Computed values

orthorhombic BaCdTe2 (space group #62) by r²SCAN+rVV10 → cell volume 577.9 Å³, number of atoms in the cell 16
tetragonal C2HfTa (space group #123) by LAK → cell volume 47.67 Å³, number of formula units Z 1, volume per atom 11.92 Å³
tetragonal CuLaP2Rh (space group #119) by r2SCAN meta-GGA → cell volume 166.2 Å³, number of atoms in the cell 10
MoN (space group I4/mmm) by r²SCAN+D3(BJ) → cell volume 91.76 Å³, number of formula units Z 4
orthorhombic mercury monoxide (space group #63) by r²SCAN+rVV10 → cell volume 132.9 Å³, number of atoms in the cell 8, volume per atom 16.61 Å³
trigonal C8NbSi7 (space group #156) by GFN1-xTB (tight binding) → cell volume 185.6 Å³, number of formula units Z 1, volume per atom 11.60 Å³
monoclinic CoS4Ti2 (space group #12) by PET-OMat-S (machine-learned potential) → cell volume 219.3 Å³, number of formula units Z 2
tetragonal CSi2SrTa2 (space group #123) by MACE-MPA-0 (machine-learned potential) → cell volume (6 atoms) 107.8 Å³
Ga2TeSe2 (space group P1) by HSE06 hybrid DFT → cell volume 277.5 Å³, number of formula units Z 2, volume per atom 27.75 Å³
L10 PdFe (space group P4/mmm) by GGA-PBEsol (remark: not the ground state) → cell volume 26.25 Å³, number of atoms in the cell 2
tetragonal C7Ta4Zr4 (space group #139) by r2SCAN meta-GGA → cell volume (Z = 2) 381.9 Å³
orthorhombic Al10Ba10InSn (space group #25) by r2SCAN meta-GGA → cell volume 723.2 Å³, number of formula units Z 1
tetragonal Al2LaO6Y (space group #123) by r2SCAN meta-GGA → cell volume 104.1 Å³, number of formula units Z 1
trigonal C2SiTa (space group #156) by GGA-PBE → cell volume 49.82 Å³, number of atoms in the cell 4
Cd2SnCuO4 (space group P4mm) by GGA-PBE → cell volume (Z = 1) 118.8 Å³
zinc-blende niobium(III) nitride by GGA-PBE → cell volume (8 atoms) 108.3 Å³